- Cs₂Zn₃RhF₁₂ (space group R3̄m, no. 166): DFT-r2SCAN cesium 5p occupation number per atom 6.0, barycentre of the filled part of the Cs 5p band referenced to the Fermi energy -6.30 eV, zinc 3d occupation number per atom 9.9, barycentre of the filled part of the Zn 3d band referenced to the Fermi energy -3.64 eV, rhodium 4d occupation number per atom 6.7, barycentre of the filled part of the Rh 4d band referenced to the Fermi energy -3.39 eV
- EuPd2Si2 (space group I4/mmm): DFT-r2SCAN europium 5d occupation number per atom 1.8, barycentre of the filled part of the Eu 5d band referenced to the Fermi energy -3.26 eV, europium 4f occupation number per atom 6.7, barycentre of the filled part of the Eu 4f band referenced to the Fermi energy -0.37 eV, palladium 4d occupation number per atom 9.2, barycentre of the filled part of the Pd 4d band referenced to the Fermi energy -3.80 eV
- Ti₅Au₂Al (space group I4/mmm, no. 139): DFT-r2SCAN titanium 3d occupation number per atom 2.9, barycentre of the filled part of the Ti 3d band referenced to the Fermi energy -1.25 eV, gold 5d occupation number per atom 9.6, barycentre of the filled part of the Au 5d band referenced to the Fermi energy -5.29 eV, aluminum 3p occupation number per atom 2.7, barycentre of the filled part of the Al 3p band referenced to the Fermi energy -2.33 eV
- Sc₄Pd₂Ga₅ (space group P2/m, no. 10): DFT-r2SCAN gallium 4p occupation number per atom 2.3, barycentre of the filled part of the Ga 4p band referenced to the Fermi energy -2.82 eV
- Mg2Ru2SnGe (space group P4mm): DFT-r2SCAN ruthenium 4d occupation number per atom 7.7, barycentre of the filled part of the Ru 4d band referenced to the Fermi energy -1.93 eV, tin 5s occupation number per atom 1.5, barycentre of the filled part of the Sn 5s band referenced to the Fermi energy -7.66 eV, tin 5p occupation number per atom 3.2, barycentre of the filled part of the Sn 5p band referenced to the Fermi energy -2.84 eV
- In₄As₃P (space group Pmm2, no. 25): r²SCAN+rVV10 indium 5s occupation number per atom 1.0, occupied In 5s band center relative to the valence band maximum -5.94 eV, indium 5p occupation number per atom 1.7, arsenic 4s occupation number per atom 1.5, occupied As 4s band center relative to the valence band maximum -10.61 eV, arsenic 4p occupation number per atom 3.8
- C₄H₆HgN₈ (space group I4₁/a, no. 88): r²SCAN+rVV10 hydrogen 1s occupation number per atom 0.6, occupied H 1s band center relative to the valence band maximum -4.09 eV
- ThTcAl (space group Pnma, no. 62): DFT-r2SCAN thorium 6d occupation number per atom 2.9, barycentre of the filled part of the Th 6d band referenced to the Fermi energy -2.38 eV, thorium 5f occupation number per atom 0.6, barycentre of the filled part of the Th 5f band referenced to the Fermi energy -1.45 eV, technetium 4d occupation number per atom 6.2, barycentre of the filled part of the Tc 4d band referenced to the Fermi energy -1.93 eV
- MnAu₈Ga₂ (space group C2/m, no. 12): DFT-r2SCAN manganese 3d occupation number per atom 5.4, barycentre of the filled part of the Mn 3d band referenced to the Fermi energy -3.72 eV, gold 5d occupation number per atom 9.7, barycentre of the filled part of the Au 5d band referenced to the Fermi energy -4.94 eV, gallium 4s occupation number per atom 1.4, barycentre of the filled part of the Ga 4s band referenced to the Fermi energy -6.83 eV
- MnCo3Ga4 (space group P4/mmm): DFT-r2SCAN gallium 4p occupation number per atom 2.4, barycentre of the filled part of the Ga 4p band referenced to the Fermi energy -4.51 eV
- Ca₂NiSi₂ (space group C2/m, no. 12): DFT-r2SCAN nickel 3d occupation number per atom 8.9, barycentre of the filled part of the Ni 3d band referenced to the Fermi energy -2.12 eV, silicon 3p occupation number per atom 3.5, barycentre of the filled part of the Si 3p band referenced to the Fermi energy -2.40 eV
- CaCoC (space group P2₁/c, no. 14): DFT-r2SCAN cobalt 3d occupation number per atom 7.9, barycentre of the filled part of the Co 3d band referenced to the Fermi energy -2.31 eV, carbon 2p occupation number per atom 3.6, barycentre of the filled part of the C 2p band referenced to the Fermi energy -4.08 eV